{"compound": "Cl6GaLuRb2", "space_group": "R-3", "method": "PET-OMAD-S (machine-learned potential)", "unit-cell volume (hexagonal axes, 30 atoms) [Å³]": 885.5}
{"compound": "Nb6NiS14", "space_group": "R3", "method": "r2SCAN+rVV10", "cell volume (hexagonal axes, 63 atoms) [Å³]": 1210}
{"compound": "FeIn2Ni5Pt8", "space_group": "Fmmm", "method": "DFT (PBEsol)", "cell volume V [Å³]": 895.1, "number of formula units Z": 4}
{"compound": "33R-CSi", "method": "PET-OMAD-S+D3(BJ) (machine-learned potential)", "unit cell volume (hexagonal axes, Z = 33) [Å³]": 671.0, "volume per atom [Å³]": 10.17}
{"compound": "HK3Te", "space_group": "Pm-3m", "method": "WC", "unit cell volume (Z = 1) [Å³]": 147.2}
{"compound": "Cu2P2U", "space_group": "P-3m1", "method": "SevenNet-l3i5 (machine-learned potential)", "conventional cell volume [Å³]": 83.18, "number of formula units Z": 1}
{"compound": "SrCo3Rh2P2", "space_group": "Cm", "method": "DFT (r2SCAN)", "cell volume V (Z = 2) [Å³]": 228.8}
{"compound": "Ba3S6Sc2", "space_group": "I4/mmm", "method": "DFT (PBEsol)", "volume of the conventional unit cell (22 atoms) [Å³]": 592.7}
{"compound": "Mg3Pt2Sn2", "space_group": "R-3m", "method": "DFT (r2SCAN)", "unit cell volume (hexagonal axes, 21 atoms) [Å³]": 405.1}
{"compound": "alpha-GeSe", "space_group": "Pnma", "method": "HSE06+D3", "unit-cell volume [Å³]": 185.9, "number of formula units Z": 4}
{"compound": "BeCdSeTe", "space_group": "Pmm2", "method": "MACE-MPA-0 (machine-learned potential)", "cell volume (Z = 1) [Å³]": 103.6}
{"compound": "SSeW", "space_group": "P-6m2", "method": "PET-MAD-S 1.6+D3(BJ) (machine-learned potential)", "volume of the unit cell (Z = 4) [Å³]": 231.7}